CuC₂N₃ (copper(I) dicyanamide) [Cmcm, no. 63], negative charge carriers (e⁻) by r2SCAN+SOC -> Seebeck coefficient (1e+18 cm⁻³ doping, 900 K) -610 uV/K, Seebeck coefficient (1e+19 cm⁻³ doping, 900 K) -412 uV/K, Seebeck coefficient (1e+20 cm⁻³ doping, 900 K) -224 uV/K, Seebeck coefficient (1e+21 cm⁻³ doping, 900 K) -86 uV/K
Cs₃PaSn₂S₆ [C2/m, no. 12] by r2SCAN+rVV10 -> mean Bader atomic volume of cesium 36.4 Å3, mean Bader atomic volume of protactinium 19.2 Å3, mean Bader atomic volume of tin 23.5 Å3, mean Bader atomic volume of sulfur 31.1 Å3